formula & space group & system & functional & remark & surface HSE06 electron affinity [eV] & HSE06 E$_{vac}$ − E$_{VBM}$ at the most stable surface [eV] \\
\hline
Ba2CaWO6 & I4/m & (001) surface & HSE06, as a correction to r2SCAN & from the mean of two faces 1.1 eV apart; about 1.4 eV less on a face of like energy & 1.42 & 5.83 \\